[optB88-vdW] PbCl2 (lead(II) chloride) (Fm-3m): volume of the unit cell = 348.9 Å³, number of atoms in the cell = 12, volume per atom = 29.07 Å³
[r²SCAN+rVV10] C11H15NO3 (P-1): volume of the unit cell (Z = 2) = 495.6 Å³